Computed values

At the LAK level, wurtzite ZnS (#186) shows a cell volume (4 atoms) of 81.48 Å³.
At the PET-OMat-S (machine-learned potential) level, LiNi (#166) shows a unit-cell volume (hexagonal axes, 18 atoms) of 228.3 Å³.
At the vdW-DF-cx level, W2P3 (#194) shows a unit cell volume of 156.4 Å³ and a number of atoms in the cell of 10.
According to PET-MAD (a learned potential that was trained on r²SCAN), at its own relaxed structure and not DFT's, orthorhombic Sb2Se3 has a conventional cell volume of 591.6 Å³ and a number of atoms in the cell of 20.
At the PET-MAD-S 1.6 (machine-learned potential) level, WP2 (#12) shows a unit cell volume (12 atoms) of 176.4 Å³.
At the r2SCAN meta-GGA level, SiGe (#166) shows a unit-cell volume (hexagonal axes, 12 atoms) of 256.3 Å³.
At the DFT (PBE) level, HgZn2Se2Te (#156) shows a unit cell volume of 166.5 Å³, a number of atoms in the cell of 6 and a volume per atom of 27.74 Å³.
According to r2SCAN meta-GGA, YTh6Au3 (#186) has a conventional cell volume of 588.8 Å³ and a number of formula units Z of 2.
According to r2SCAN meta-GGA, W2O5 (#15) has a unit cell volume (28 atoms) of 327.7 Å³.
At the DFT (PBEsol) level, Hf2RuRh (Fm-3m) shows a unit cell volume (16 atoms) of 267.1 Å³.
According to r²SCAN+U, CaYMn2O6 (#31) has a unit cell volume of 216.0 Å³ and a number of formula units Z of 2.
At the r²SCAN+rVV10 level, K2PrSmS4 (#10) shows a cell volume V (8 atoms) of 218.2 Å³ and a volume per atom of 27.28 Å³.